{"compound": "La₂AgInS₅", "space_group": "Cmc2₁", "method": "DFT (r2SCAN)", "largest squared electromechanical coupling factor for thickness-shear vibration [%]": 4.1, "maximum effective transverse piezoelectric coefficient e31,f [C/m2]": 0.59, "energy harvesting figure of merit in the optimum orientation [GPa]": 1.5}
{"compound": "SrGe6N8", "space_group": "Imm2", "method": "DFT (r2SCAN)", "largest squared electromechanical coupling factor for thickness-shear vibration [%]": 11.5, "maximum effective transverse piezoelectric coefficient e31,f [C/m2]": 1.05, "energy harvesting figure of merit in the optimum orientation [GPa]": 6.4}